DFT results

crystal	symmetry	case	method	remark	result	measured
Ba2Cu3AuSb4	#115	(0 0 1)-oriented surface, Ba-terminated, with Sb beneath and, on the other side, Cu-terminated, with 2 Sb beneath	r2SCAN	-	average surface energy of the two slab faces 0.69 J m-2; average tensile surface stress (τ_11 + τ_22)/2 0.2 N/m	-
Cu3Al	P63/mmc	-	r2SCAN	-	elastic constant C11 223 GPa; elastic constant C12 140 GPa; elastic constant C13 89.3 GPa; elastic constant C33 286 GPa; elastic constant C44 54.4 GPa	-
Sr6Co2C6P5N	#6	-	SevenNet-l3i5 (machine-learned potential)	-	E_form -0.3 eV atom⁻¹	-
ordered HfSe1.2Te0.8	-	two-dimensional structure	r2SCAN	-	ionization energy 5.1 eV	-
CsAg2AsO4	I-42m	-	r2SCAN	-	EFG V_zz (Cs) -2.14 ×10²¹ V/m²; (V_xx − V_yy)/V_zz at the Cs site 0.00; unsigned quadrupole coupling constant (QCC) of Cs 0.177 MHz; frequency of the uppermost Cs NQR line 0.038 MHz; EFG V_zz (Ag) 8.41 ×10²¹ V/m²; (V_xx − V_yy)/V_zz at the Ag site 0.00	-
Cr2Se3 (dichromium triselenide)	#166	-	r2SCAN+rVV10	-	convex hull distance ΔE_hull 65 meV atom⁻¹; cohesive energy (E_coh) 3.89 eV atom⁻¹; ρ_calc 5.59 g/cm3	Cr2Se3 (M (monoclinic, I2/m), C2/m): density 5.84 g/cm³ (X-ray density); Cr2Se3 (phase not stated): cohesive energy 3.47 eV per atom (heats of formation)
Gd4B3C4	#10	-	r2SCAN	-	log-log slope of magnetic moment versus volume 0.05; bulk modulus under hydrostatic loading 98.3 GPa	-
C14H16N2O8Zn	#2	n-type conduction	HSE06 with spin–orbit coupling	-	Seebeck coefficient (1e+18 cm⁻³ doping, 300 K) -618 μV/K; Seebeck coefficient (1e+19 cm⁻³ doping, 300 K) -420 μV/K; Seebeck coefficient (1e+20 cm⁻³ doping, 300 K) -224 μV/K; Seebeck coefficient (1e+21 cm⁻³ doping, 300 K) -48 μV/K	-
Hg2CdS3	#9	-	r2SCAN with spin-orbit coupling	-	valley splitting Δ_v of the valence band edge at the r²SCAN level 0.000 meV	-
CoNi3	#59	-	r2SCAN	-	elastic constant C44 74.3 GPa; elastic constant C55 74.8 GPa; elastic constant C66 63.0 GPa	-
TiNiSnS3	#11	-	r2SCAN	doubtful: it includes the strain energy of another functional's geometry	E_form -0.9 eV atom⁻¹	-
SrPd2Al3	Cmcm	-	r2SCAN	-	modulus of rigidity 41.7 GPa; E 108 GPa; Poisson's ratio ν 0.30; ρ_calc 5.43 g/cm3; bulk modulus under hydrostatic loading 85.4 GPa; universal anisotropy index A^U 0.67	-
Ba2YbAmO6	#12	-	r2SCAN	One compound that might be among its lowest competing phases, Yb15AmO24 (structure by analogy, space group C2, with 40 atoms in its primitive cell), went uncalculated, so the energy above the hull may be too low	convex hull distance ΔE_hull 0.0 meV atom⁻¹	-
AgMg2F5	#63	-	r2SCAN	-	E_form -3.1 eV atom⁻¹	-
K3H2Cl	P-3m1	-	SevenNet-0 (machine-learned potential)	-	lowest Γ-point phonon frequency excluding acoustic modes (imaginary reported as negative) 68.67 cm-1	-
Ca2V2O7 (calcium pyrovanadate)	#2	-	r2SCAN	-	rms displacement of O along the a axis at 298 K 0.099 Å; root mean square displacement (RMSD) of O along the crystallographic b axis at 298 K 0.110 Å; u_rms,∥c(O, 298 K) 0.102 Å	-